Calculated properties

## Fd-3m LaMg2(111) on R-3m Ca2Pt3O8(0001)
r²SCAN+rVV10 with HSE06 band edges results
remark: this method failed a lab check: a barrier's change between two metals on one substrate
Schottky barrier height for electrons: 1.49 eV
Schottky barrier height for holes: 1.47 eV

## substitutional S on the Si site at the TiSi(010)/Si(110) interface, 2D concentration of 1.59×10¹⁴ atoms per cm²
r²SCAN results
remark: an idealized interface; this method failed its lab check
electron Schottky barrier height: 0.24 eV
hole barrier height: 0.54 eV

## amorphous Zr0.8Be0.2O1.8 on GaN
r²SCAN with hybrid band edges results
remark: a learned potential made the glass; this method failed a lab check: barrier for electrons
conduction band offset (Zr0.8Be0.2O1.8 relative to GaN): 1.436 eV

## interface between HfB2 and InGaAs2(110)
r²SCAN with HSE06 band edges results
remark: this method failed a lab check: a barrier's change between two contacts on one III–V crystal; this method failed a lab check: a barrier's change between two nitrides or other such compounds on Si or Ge
Schottky barrier height for electrons: -0.0664 eV
Schottky barrier height for holes: 0.585 eV

## V3Sb(110) (Pm-3n)/SrY2O4(001) (Pnma) interface
r²SCAN+rVV10 with HSE06 band edges results
remark: this method failed a lab check: a barrier's change between two metals on one substrate
Schottky barrier height for electrons: 0.71 eV
Schottky barrier height for holes: 4.59 eV

## TaB2(10-12) (P6/mmm)/InGaSb2(001) (P-4m2) [zincblende (100)] interface
r²SCAN+rVV10 with HSE06 band edges results
remark: this method failed a lab check: a barrier's change between two metals on one substrate
Schottky barrier height for electrons: -0.22 eV
Schottky barrier height for holes: 0.33 eV

## interface between NbAl3 and c-BN(110)
r²SCAN with HSE06 band edges results
remark: this method failed its lab check
Schottky barrier height for electrons: 2.56 eV
Schottky barrier height for holes: 3.22 eV

## interface between Ru and c-BN(001)
r²SCAN with HSE06 band edges results
remark: this method failed its lab check
Schottky barrier height for electrons: 3.54 eV
Schottky barrier height for holes: 2.24 eV